Calculated properties

| compound | space group | system | theory | local magnetic moment of the topmost Cr atoms [μ_B] | local magnetic moment of the topmost Mo atoms [μ_B] |
|---|---|---|---|---|---|
| CrMoF6 | R-3, #148 | (01-12) slab, top layer F, then 2 F | r2SCAN+U | 2.31 | 1.52 |